KTmTe2 (R-3m) by r2SCAN+rVV10 shifted to the HSE06 gap → refractive index at 589 nm (across c) 2.81, refractive index at 589 nm (along c) 2.54
Ca<sub>2</sub>GaSbO<sub>6</sub> (#14) by r2SCAN shifted to the HSE06 gap → refractive index at 589 nm (at 24° from c) 1.95, refractive index at 589 nm (along b) 1.95, refractive index at 589 nm (at 11° from a) 1.96
lanthanum zinc pentaborate (LaZnB<sub>5</sub>O<sub>10</sub>) (#14) by r2SCAN shifted to the HSE06 gap → refractive index at 589 nm (at 10° from a) 1.73, refractive index at 589 nm (along b) 1.76, refractive index at 589 nm (nearly perpendicular to the ab plane) 1.77
ZnCrTeO<sub>6</sub> (#163) by r2SCAN shifted to the HSE06 gap → refractive index at 589 nm (across c) 2.62, refractive index at 589 nm (along c) 2.28
NpSn<sub>2</sub>F<sub>8</sub> (#12) by r2SCAN+rVV10 shifted to the HSE06 gap → refractive index at 589 nm (at 5° from c) 1.80, refractive index at 589 nm (along b) 1.81, refractive index at 589 nm (nearly perpendicular to the bc plane) 1.84
CsLiMgS2 (C2/m) by r2SCAN+rVV10 shifted to the HSE06 gap → refractive index at 589 nm (along b) 2.00, refractive index at 589 nm (at 24° from c) 2.00, refractive index at 589 nm (at 54° from a) 2.01
CuVS<sub>3</sub> (#62) by r2SCAN shifted to the HSE06 gap → refractive index at 589 nm (along a) 3.35, refractive index at 589 nm (along b) 3.26, refractive index at 589 nm (along c) 4.37
orthorhombic Y(CO<sub>3</sub>)(OH) by r2SCAN shifted to the HSE06 gap → refractive index at 589 nm (along a) 1.77, refractive index at 589 nm (along b) 1.71, refractive index at 589 nm (along c) 1.76